Simulation summary

Task: estimate the r2SCAN+rVV10 result for C7H4CuNS2 (I-4).
Answer: density-of-states mass of conduction electrons 7.3 m_0, Nc at room temperature 4.9e+20 per cm³, ΔE to next CB 0.01 eV, hole density-of-states effective mass 14 m_0, valence-band effective DOS at room temperature 1.3e+21 per cm³ and E(VB) − E(VB−1) 0.28 eV

Task: estimate the r2SCAN + spin-orbit coupling result for CsTlBr2 (R-3m).
Answer: spin splitting ΔEVB 0.00 meV, valence-band spin-splitting constant 0.00 eV Å, spin splitting of the conduction band 0.00 meV and coefficient α of the linear-in-k spin splitting in the conduction band 0.00 eV Å